LaScO2Se [Cmcm]
functional: r²SCAN
calculated least direct gap slope with log volume: -1.80 eV
hydrostatic bulk modulus: 81.6 GPa

InF₂ [#15], holes
functional: r2SCAN + spin-orbit coupling
Seebeck coefficient at 900 K (doping 1e+18 per cm³): 688 μV/K
Seebeck coefficient at 900 K (doping 1e+19 per cm³): 491 μV/K
Seebeck coefficient at 900 K (doping 1e+20 per cm³): 294 μV/K
Seebeck coefficient at 900 K (doping 1e+21 per cm³): 107 μV/K

Ca₃Ag₄In₂ [#12]
functional: r²SCAN
volume: 25 Å³/atom

Tb₂Au₅F₂₁ [#2]
functional: r2SCAN shifted to the HSE06 gap
remark: 4f levels left out
onset of direct absorption at 1 per μm: 4.21 eV
calculated onset above band gap: 0.16 eV
onset of direct absorption at 10 per μm: 6.10 eV
direct absorption at 589 nm: 0.00 per μm
efficiency of an ideal solar cell 0.5 μm thick by direct absorption: 0.0 %

Y₂FeZn [#123]
functional: r²SCAN
mean spins with what they induce (Fe): 1.75 μB

Ca₂BiScO₆ [#14]
functional: r²SCAN
elongation of the equilibrium shape: 1.05
flatness of the equilibrium shape: 1.09
share of the equilibrium shape on its main form of face: 18 %
mean surface energy of the equilibrium shape: 1.27 J/m²
formation energy of a 5 nm particle: -2.553 eV per atom
sphericity of the equilibrium shape: 0.94

BaAg₂GeSSe₃ [#8], -1.5% strain applied along the [100] axis
functional: r²SCAN
energy relative to the unstrained cell: 0.587 meV/atom
uniaxial stress, positive in tension: -0.445 GPa

CsK₄CuO₂Se [#123], +1.5% strain applied along the [001] axis
functional: MACE-MPA-0 (machine-learned potential)
volume: 30 Å³/atom